{"compound": "SrRu2SiAs", "space_group": "I4mm", "method": "PBEsol+DMFT", "Sommerfeld coefficient γ [mJ/(mol K²)]": 6.050}
{"compound": "FePd6Te", "space_group": "P4/mmm", "method": "DFT (r2SCAN)", "energy above the convex hull [meV per atom]": 58, "E_coh [eV atom⁻¹]": 4.11, "density of states at the Fermi level [per eV per atom]": 0.82, "band-structure Sommerfeld coefficient γ_band [mJ/(mol K²)]": 15.44, "mass density [g cm⁻³]": 10.97, "spin-orbit-corrected formation energy per atom [eV atom⁻¹]": -0.158}